Calculated properties

Within DFT (r2SCAN), tetragonal La2YSnC in P4/mmm, no. 123 is found to have a 5d-projected local density of states at the Fermi level per eV per lanthanum atom of 0.68, a 4f-projected local density of states at the Fermi level per eV per lanthanum atom of 0.072, a 4d-projected local density of states at the Fermi level per eV per yttrium atom of 0.65, a 5s-projected local density of states at the Fermi level per eV per tin atom of 0.012, a 5p-projected local density of states at the Fermi level per eV per tin atom of 0.086 and a 2p-projected local density of states at the Fermi level per eV per carbon atom of 0.11.
Within DFT (r2SCAN), V3Zn3Al in P63/m is found to have a 3d-projected local density of states at the Fermi level per eV per vanadium atom of 1.06, a 3d-projected local density of states at the Fermi level per eV per zinc atom of 0.010 and a 3p-projected local density of states at the Fermi level per eV per aluminum atom of 0.20.
Within DFT (r2SCAN), TiPt3 in P63/mmc is found to have a 3d-projected local density of states at the Fermi level per eV per titanium atom of 0.16 and a 5d-projected local density of states at the Fermi level per eV per platinum atom of 0.19.
Within DFT (r2SCAN), Pd4Pt5Al4 in I4/m is found to have a 4d-projected local density of states at the Fermi level per eV per palladium atom of 0.29, a 5d-projected local density of states at the Fermi level per eV per platinum atom of 0.27 and a 3p-projected local density of states at the Fermi level per eV per aluminum atom of 0.27.
LaPt2Cu3 in Cmmm was studied in DFT (r2SCAN), where its 5d-projected local density of states at the Fermi level per eV per lanthanum atom equals 0.54, its 4f-projected local density of states at the Fermi level per eV per lanthanum atom equals 0.056, its 5d-projected local density of states at the Fermi level per eV per platinum atom equals 0.17 and its 3d-projected local density of states at the Fermi level per eV per copper atom equals 0.081.
Within DFT (r2SCAN), Y2RuAg2 in I4/mmm is found to have a 4d-projected local density of states at the Fermi level per eV per yttrium atom of 0.48, a 4d-projected local density of states at the Fermi level per eV per ruthenium atom of 0.35 and a 4d-projected local density of states at the Fermi level per eV per silver atom of 0.024.
Ag2Au2Zn in Cmc21 was studied in DFT (r2SCAN), where its 4d-projected local density of states at the Fermi level per eV per silver atom equals 0.040, its 5d-projected local density of states at the Fermi level per eV per gold atom equals 0.056 and its 3d-projected local density of states at the Fermi level per eV per zinc atom equals 0.004.
CaAg2Ga5 in Immm was studied in DFT (r2SCAN), where its 3d-projected local density of states at the Fermi level per eV per calcium atom equals 0.18, its 4d-projected local density of states at the Fermi level per eV per silver atom equals 0.054, its 4s-projected local density of states at the Fermi level per eV per gallium atom equals 0.058 and its 4p-projected local density of states at the Fermi level per eV per gallium atom equals 0.25.